DFT results

formula & symmetry & functional & remark & magnetic moment [μB per formula unit] \\
\hline
Th2Fe3Si4 & Cmcm & DFT-r2SCAN & - & 0.00 \\
cubic Al$_7$Cu$_{16}$Sc$_6$ & Fm-3m & DFT-r2SCAN & - & 1.04 \\
hexagonal GaNbNi$_2$ & P6$_3$/mmc & DFT-r2SCAN & - & 0.2 \\
cubic SnMnCo$_2$ & Fm-3m & MS2 & - & 5.01 \\
Ag2BeGeSe4 & I-4, tetragonal & DFT-r2SCAN & - & 0.00 \\
alpha-Bi$_2$Mg$_3$ & P-3m1 & HSEsol & - & 0.00 \\
orthorhombic VAg$_2$RbS$_4$ & Ama2 & r2SCAN+rVV10 & - & 0.00 \\
trigonal CdErRbCl$_6$ & P312 & r2SCAN+rVV10 & 4f moments left out & 0.00 \\
hexagonal Cu$_3$V & P6$_3$/mmc & WC & not the ground state & 1.76 \\
V3SnO8 & P2 & rSCAN & - & 3.0 \\
tetragonal FeRh$_4$La$_2$As$_3$ & P-4m2 & DFT-PBEsol & another spin order may be lower & 2.96 \\
orthorhombic AlCu$_3$Lu$_3$Si$_2$ & Cmc2$_1$ & DFT-r2SCAN & - & 0.00 \\
hexagonal InBO$_2$ & P6$_3$/m & DFT-r2SCAN & - & 0.00 \\
BiCoO3 & Pcca & r2SCAN+U & - & 0.00 \\
orthorhombic ReW$_5$ & Cmmm & DFT-r2SCAN & - & 0.00 \\
orthorhombic Mo$_2$OF$_4$ & Cmmm & r2SCAN+U & - & 0.00 \\